At the HSE06 + SOC level, BiRuSe (P21/c) shows a undoped Seebeck coefficient (600 K) of 8 μV/K and a undoped Seebeck coefficient (900 K) of -52 μV/K.